formula, space group, functional, result
CdZnSi2P4, I-4, LDA, unit cell volume (16 atoms) 310.4 Å³
La4Ag2N, P2_1/m, r²SCAN, conventional cell volume 423.9 Å³; number of atoms in the cell 14
LiSr3TaO6, R-3c, HSE06, unit-cell volume (hexagonal axes) 930.6 Å³; number of atoms in the cell 66
Mn4Co2GeSi, P-4m2, r²SCAN, volume of the conventional unit cell (8 atoms) 96.16 Å³
Cu2HgSnTe3S, Cm, r2SCAN+rVV10, volume of the conventional unit cell 437.8 Å³; number of formula units Z 2
LiCrTe2, P-6m2, r²SCAN, volume of the conventional unit cell (4 atoms) 96.96 Å³
hexagonal Gd2O2S, P-3m1, PBEsol, volume of the conventional unit cell (5 atoms) 83.25 Å³
Pt8GeSi7, Pm, PET-MAD-S 1.6 (machine-learned potential), volume of the conventional unit cell (16 atoms) 245.0 Å³